DFT results

Task: estimate the rev-vdW-DF2 result for As2S9 (I213).
Answer: volume 89.6 Å^3/atom

Task: estimate the r2SCAN+U result for Ag2CuHF6 (Pmn21).
Answer: E_f -1.50 eV/atom

Task: estimate the r2SCAN+U result for the lithium titanium vanadium oxide Li2TiVO4 (P2/m).
Answer: maximum integrated spin magnetization within an atomic sphere 1.93 Bohr magnetons

Task: estimate the r2SCAN+rVV10 result for C4H8ClN3O (P21/c).
Answer: E_f -0.38 eV/atom

Task: estimate the r2SCAN+rVV10 with HSE06 band edges result for Tb vacancy in Sr2TbAlSe5 (Cmc21) (in the growth that favours it most) (remark: further charges may be stable).
Answer: defect formation energy of the +3 charge state for EF at the valence band edge 0.98 eV, defect formation energy of the +2 charge state for EF at the valence band edge 1.21 eV, defect formation energy of the +1 charge state for EF at the valence band edge 1.43 eV, defect formation energy of the -1 charge state for EF at the valence band edge 3.32 eV, defect formation energy of the -2 charge state for EF at the valence band edge 4.25 eV and defect formation energy of the -3 charge state for EF at the valence band edge 5.73 eV

Task: estimate the DFT-r2SCAN result for Ag2OF2 (C2/m).
Answer: maximum integrated spin magnetization within an atomic sphere 0.49 Bohr magnetons

Q: What does r2SCAN+rVV10 give for TaP4S6Cl5 (P-1)?
A: The ΔE_hull is 3 meV per atom, the atomisation energy per atom is 3.72 eV/atom, the mass per unit volume is 2.83 g/cc and the DFT+SOC formation energy is -0.750 eV/atom.

Task: estimate the HSE06 with spin–orbit coupling result for conduction electrons in barium yttrium oxide Ba2Y2O5 (P4/mmm).
Answer: peak relaxation-time-normalized power factor at 300 K 3.5 ×10¹⁰ W/(m K² s), peak relaxation-time-normalized power factor at 600 K 9.6 ×10¹⁰ W/(m K² s) and peak relaxation-time-normalized power factor at 900 K 18 ×10¹⁰ W/(m K² s)

Task: estimate the DFT-r2SCAN result for the Sr-In-Ga compound Sr6In2Ga (Fmmm).
Answer: intraband plasma frequency 3.70 eV, r.m.s. Fermi speed 5.29 ×10⁵ m/s, product of resistivity and mean free path 20.6 ×10⁻¹⁶ Ω m², lowest Drude plasma frequency 3.61 eV, ωp,max 3.78 eV and ρλ product along the best axis 17.8 ×10⁻¹⁶ Ω m²

Task: estimate the DFT-r2SCAN result for the Ti-Fe-Ru compound Ti5FeRu4 (P4/mmm).
Answer: relative change in magnetic moment per unit volumetric strain, (dM/M)/(dV/V) 4.93 and bulk modulus 212 GPa

Q: What does DFT-r2SCAN give for the Cu-Ag-Zn compound Cu2Ag3Zn4 (C2/m)?
A: The unscreened Drude plasma energy is 7.61 eV, the minimum principal-axis bare plasma energy ħω_p,min is 6.75 eV, the lowest plasmon excitation energy is 10.02 eV, the plasmonic FOM (−Re ε/Im ε) at 633 nm is 2.9, the solar absorptivity of the opaque material is 19 % and the VLT (10 nm film) is 44 %.

Task: estimate the DFT-r2SCAN result for ecandrewsite (zinc metatitanate).
Answer: principal EFG component Vzz at the Zn site 2.11 ×10²¹ V/m², quadrupole asymmetry parameter for zinc 0.00, absolute value of the nuclear quadrupole coupling constant of zinc 6.24 MHz, highest ν_NQR(Zn) 1.87 MHz, principal EFG component Vzz at the Ti site 2.84 ×10²¹ V/m² and quadrupole asymmetry parameter for titanium 0.00